Calculated properties

crystal	space group	method	remark	result
WMoIrAl	F-43m	LDA	-	conventional cell volume 231.4 Å³; number of formula units Z 4
CaMgAlF7	Imma	r2SCAN	-	conventional cell volume 491.6 Å³; number of atoms in the cell 40; volume per atom 12.29 Å³
Sn2PbSi	P-4m2	BLYP	-	conventional cell volume (Z = 1) 147.0 Å³; volume per atom 36.74 Å³
CuAlS2 (copper aluminium disulphide)	P63/mmc	PET-OMat-S (machine-learned potential)	-	conventional cell volume (8 atoms) 150.9 Å³; volume per atom 18.86 Å³
Au2SbCuIn2	P-4m2	HSE06	-	conventional cell volume (6 atoms) 136.0 Å³
gamma-CuTi-type ZrAg	-	r2SCAN	-	conventional cell volume (Z = 2) 80.00 Å³
VCu2Zn	I4/mmm	r2SCAN	-	conventional cell volume 201.8 Å³; number of atoms in the cell 16
NbIrCuAl	F-43m	r2SCAN	-	conventional cell volume 233.8 Å³; number of formula units Z 4
La6WO12	R-3	r2SCAN	-	conventional cell volume (hexagonal axes, 57 atoms) 913.7 Å³
AgHgSCl	Pmma	PBEsol	-	conventional cell volume (16 atoms) 398.1 Å³
Mg2Ge4Te2SSe3	Cm	PBEsol	-	conventional cell volume 542.9 Å³; number of formula units Z 2; volume per atom 22.62 Å³
Sc2ZrPd	P4/mmm	SevenNet-0 (machine-learned potential)	doubtful: it relaxed to a cell whose proportions differ from the given one's by over 8%	conventional cell volume 84.87 Å³; number of formula units Z 1
SrCaCdAsSb	Cmc21	vdW-DF-cx	-	conventional cell volume 570.4 Å³; number of atoms in the cell 20
Ru2NiAl3	P4/mmm	MACE-MPA-0 (machine-learned potential)	-	conventional cell volume (Z = 1) 78.76 Å³
Cr4ReB3	I4/mcm	r2SCAN	-	conventional cell volume (Z = 4) 317.4 Å³
In4AlAsSb4	R3m	PET-OMat-S (machine-learned potential)	-	conventional cell volume (hexagonal axes) 1015 Å³; number of formula units Z 3
TaTiW	Imma	EAM (force field)	-	conventional cell volume 217.3 Å³; number of atoms in the cell 12; volume per atom 18.11 Å³
NaCuO2 (sodium cuprate(III))	Cmcm	r2SCAN+U	-	conventional cell volume 206.1 Å³; number of atoms in the cell 16; volume per atom 12.88 Å³
tetradymite-type Sb2Te2Se	-	PBE	-	conventional cell volume (hexagonal axes, Z = 3) 494.5 Å³
MnPd3Al4	P4/mmm	r2SCAN	-	conventional cell volume (Z = 1) 113.4 Å³; volume per atom 14.18 Å³
Li3CoC4	Immm	r2SCAN+rVV10	-	conventional cell volume (16 atoms) 158.1 Å³
Mg3Sc4Hf	P4/mmm	r2SCAN	-	conventional cell volume 187.2 Å³; number of formula units Z 1
CsCd5Tl4	P-3m1	r2SCAN	-	conventional cell volume (10 atoms) 315.8 Å³
SiTeS	P21/c	r2SCAN+D4	-	conventional cell volume 354.7 Å³; number of atoms in the cell 12; volume per atom 29.56 Å³